Calculated properties

formula & symmetry & method & result \\
\hline
In2TiBr6 & Fm-3m & r2SCAN+rVV10 & volume of the unit cell (36 atoms) 1061 Å³ \\
NiZr$_2$ & Pnma & DFT (r2SCAN) & unit cell volume (12 atoms) 228.2 Å³; volume per atom 19.02 Å³ \\
AlAgTeS & Cc & r2SCAN+rVV10 & conventional cell volume 403.5 Å³; number of atoms in the cell 16 \\
LaIrGaSn2 & P4/nmm & DFT (r2SCAN) & volume of the conventional unit cell (10 atoms) 234.5 Å³ \\
Hf$_2$SnS$_2$Se$_4$ & C2 & r2SCAN+rVV10 & conventional cell volume 451.1 Å³; number of formula units Z 2; volume per atom 25.06 Å³ \\
C13H4BF10NO2S & P-1 & r2SCAN+rVV10 & cell volume V 701.4 Å³; number of atoms in the cell 64 \\
InAl2BSb4 & R3m & DFT (LDA) & volume of the unit cell (hexagonal axes) 645.8 Å³; number of formula units Z 3 \\
CaCuSb2 & P4/nmm & r2SCAN+rVV10 & conventional cell volume 188.6 Å³; number of atoms in the cell 8; volume per atom 23.57 Å³ \\
rhombohedral Bi$_2$Se$_3$ & R$\bar{3}$m & PET-OMat-S+D3(BJ) (machine-learned potential) & volume of the conventional unit cell (hexagonal axes, 15 atoms) 425.2 Å³ \\
zinc-blende GaSb & F-43m & PBE+D3(BJ) & volume of the conventional unit cell (8 atoms) 230.4 Å³ \\
Ga2Al2P3As & Amm2 & SevenNet-l3i5+D3(BJ) (machine-learned potential) & unit cell volume 331.9 Å³; number of atoms in the cell 16; volume per atom 20.75 Å³ \\
AgCuSi$_4$P$_6$ & Cm & DFT-PBEsol & unit cell volume 441.3 Å³; number of atoms in the cell 24 \\
InScGa$_2$N$_4$ & P2/m & DFT-PBEsol & unit cell volume (8 atoms) 85.10 Å³; volume per atom 10.64 Å³ \\
Ga7P6Sb & R3m & DFT-PBEsol & volume of the unit cell (hexagonal axes) 889.4 Å³; number of formula units Z 3 \\
Ba2LaCu2InO7 & Pmm2 & DFT-PBE & unit cell volume 200.4 Å³; number of formula units Z 1 \\
RbF$_2$ & I4/mmm & r2SCAN+rVV10 & unit cell volume (6 atoms) 111.7 Å³ \\